Computed values

When CaSnSiO5 (C2/c) is calculated with r2SCAN, the average QTAIM charge of Ca is 1.65 e, the average QTAIM charge of Sn is 2.65 e, the average QTAIM charge of Si is 3.31 e and the average QTAIM charge of O is -1.52 e.

When Sn2PdBa (Cmcm, orthorhombic) is calculated with r2SCAN, the Drude plasma frequency is 4.23 eV, the RMS Fermi velocity is 6.14 ×10⁵ m/s, the ρλ is 17.7 ×10⁻¹⁶ Ω m², the ωp,min is 2.91 eV, the maximum plasma frequency is 5.05 eV and the ρλ along the most favorable axis is 12.4 ×10⁻¹⁶ Ω m².

We ran r2SCAN+rVV10 on Sb3Se4 (C2/m, monoclinic) and found that its compression modulus is 31 GPa.

When Fe2KCsSi2O8 (P21, monoclinic) is calculated with r2SCAN+U+rVV10, the E_f is -2.42 eV/atom.

We ran r2SCAN on orthorhombic Pr2SiO4Te and found that its highest infrared-active longitudinal optical mode frequency is 953 cm^-1.

When HgPdAu6 (I4/mmm) is calculated with PBEsol, the compression modulus is 166 GPa.

When RhMnLaO4 (P-1, triclinic) is calculated with r2SCAN+U, the E_f is -2.32 eV/atom.

We ran r2SCAN on Chevrel-phase Mo6LaS8 and found that its resistivity × MFP, worst axis is 80.9 ×10⁻¹⁶ Ω m².

When V2CaRb3O8 (C2/m, monoclinic) is calculated with r2SCAN shifted to the HSE06 gap, the principal refractive index at 589 nm (axis inclined 24° to c) is 1.88, the index of refraction along b at a wavelength of 589 nm is 1.90 and the n (λ = 589 nm, E at 31° to a) is 2.87.

When Ag2CdGeS4 (I-42m) is calculated with HSE06+SOC, the intrinsic Seebeck coefficient at 900 K is -660 μV K⁻¹.

We ran HISS on InAgAu (110) (I4mm, tetragonal) (film thickness 4.5 Å) (remark: doubtful: it includes the strain energy of another functional's geometry) and found that its E_surf is 0.67 J/m^2.

When Ta2Cr2C3 (C2/m) is calculated with PBEsol, the compression modulus is 269 GPa.

We ran r2SCAN+rVV10 on the 3C-Ag (110)/cubic cadmium sulfide (110) interface (remark: this method failed a lab check: work of separation) and found that its work of separation (WoS) is 1.09 J/m^2.

We ran r2SCAN on MnFeB2 (Pmn21) and found that its ħω_p (intraband, unscreened) is 4.00 eV, its minimum principal-axis bare plasma energy ħω_p,min is 3.24 eV, its quasi-static Q_LSPR (−ε1/ε2) at 633 nm is 0.07, its solar energy absorption of an opaque layer is 43 %, its light transmittance τv of a 10 nm layer is 23 % and its width of the energy range where the principal components of Re ε differ in sign is 0.00 eV.

We ran r2SCAN on ScTeO3Cl (Pnma, orthorhombic) and found that its average QTAIM charge of Sc is 2.15 e, its average QTAIM charge of Te is 2.40 e, its average QTAIM charge of Cl is -0.76 e and its average QTAIM charge of O is -1.26 e.

When AuGeP (C2) is calculated with r2SCAN, the energy separation between the two highest valence bands is 0.44 eV.